| Formula | Space group | Functional | Result |
|---|---|---|---|
| monoclinic KAcTiS4 | P2_1/m, No. 11 | r²SCAN+rVV10 | electron effective mass 2.10 m_e |
| triclinic NaLiCdSiS2Se2 | P1, No. 1 | HSE06 | computed band gap 2.77 eV |